First-principles data

Calculations on Ta₆WRh intermetallic in I4/mmm, No. 139 with r2SCAN yield a plasma frequency ω_p of 5.35 eV, a root-mean-square Fermi velocity of 5.71 ×10⁵ m/s, a ρλ of 11.0 ×10⁻¹⁶ Ω m², a minimum plasma frequency of 4.17 eV, a largest intraband plasma frequency of 5.85 eV and a resistivity × MFP along the best axis of 9.10 ×10⁻¹⁶ Ω m². Calculations on Ta₂VO₆ (tantalum vanadium oxide) in C2/m, No. 12 with r2SCAN+U yield a convex hull distance ΔE_hull of 91 meV per atom, a volumetric mass density of 7.48 g/cc and a formation enthalpy with spin-orbit coupling of -2.937 eV/atom. With r2SCAN+rVV10 with HSE06 band edges, we obtain for substitutional Al on the Sn site in Cu₂CdSnTe₂S₂ in Fmm2, No. 42 (Δμ at the growth limit of lowest defect ΔH_f) a formation energy in the 0 charge state with the Fermi level at the valence band maximum of 1.01 eV and a formation energy in the -1 charge state with the Fermi level at the valence band maximum of 1.04 eV. Calculations on MgZn2Cd4O7 in Imm2 with PBEsol yield an average volume per atom of 14 A^3/atom. With DSH, we obtain for TiGeSi₂O₈ in Immm, No. 71 (+1.6% (001) biaxial strain) a calculated E_g of 4.9 eV. With r2SCAN, we obtain for Zr₅Ge₃ (zirconium germanide) in P6₃/mcm, No. 193 (at 300 kelvin) a frequency at which the normalised accumulated lattice thermal conductivity reaches 50% of 80 1/cm and a frequency at which the normalised accumulated lattice thermal conductivity reaches 90% of 180 1/cm. Calculations on Ag(001) deposited on PbWO₄(101) (scheelite type) with r2SCAN+rVV10 with HSE06 band edges yield an electron injection barrier of 1.70 eV. With HSE06, we obtain for ordered Ba₀.₂₅Ca₀.₇₅S in Cmmm, No. 65 (sheared by +3% between the [001] and [100] axes) a calculated minimum direct energy gap of 3.202 eV. With r2SCAN, we obtain for TbErW₂N₆ (terbium erbium tungsten nitride) in C2/c, No. 15 a formation energy per atom of -1.2 eV/atom. Calculations on GdScO3 in Pnma (+2% uniaxial strain along [100]) with PBEsol yield a min. optical phonon freq. at Γ (imag. as negative) of 79.35 1/cm. Calculations on LiGa(SeO₃)₂ in I-42d, No. 122 with r2SCAN yield an average frequency weighted by the Li partial VDOS of 375 1/cm, an average frequency weighted by the Ga partial VDOS of 226 1/cm, an average frequency weighted by the Se partial VDOS of 259 1/cm and an average frequency weighted by the O partial VDOS of 454 1/cm. With r2SCAN, we obtain for Ca₂LaTaN₄ (calcium lanthanum tantalum nitride) in Pmn2₁, No. 31 a largest phonon frequency in the Brillouin zone of 814 1/cm, a maximum ω_LO(Γ) of 799 1/cm, a ⟨ω_ph⟩ of 329 1/cm, a Θ_D from the first moment of the phonon DOS of 630 K, a largest phonon band gap of 63 1/cm and an E_ZPE of 61.1 meV per atom. Calculations on RuPtIn2 in P4/mmm with r2SCAN yield an average volume per atom of 17 A^3/atom. With r2SCAN with HSE06 band edges, we obtain for substitutional Mn on the Mg site in CaMg₃SiN₄ in I4₁/a, No. 88 (Wyckoff site 16f, x = 0.02, y = 0.09, z = 0.06) a zero-phonon transition energy for electron capture by the q = +1 defect of 2.14 eV, a structural relaxation energy after a defect of charge +1 captures an electron of 0.87 eV, a mean phonon energy ħω for electron capture at q = +1 of 78 meV, a HR factor S, lower limit (e⁻ capture, charge state +1) of 11.2 and a PL peak position for radiative electron capture by the +1 charge state of 1.27 eV. With HSE06, on the structure from r2SCAN+rVV10, of the electrons alone, at long wavelengths, we obtain for RaF2 in Fm-3m a HSE06 birefringence of 0.000 and a n (HSE06) of 1.500. With r2SCAN+rVV10, we obtain for La₅ZnSe₄ (lanthanum zinc selenide) in I4/mmm, No. 139 a plasma frequency ω_p of 2.92 eV, a root-mean-square Fermi velocity of 3.74 ×10⁵ m/s, a ρλ of 25.4 ×10⁻¹⁶ Ω m², a minimum plasma frequency of 1.80 eV, a largest intraband plasma frequency of 3.35 eV and a resistivity × MFP along the best axis of 20.1 ×10⁻¹⁶ Ω m².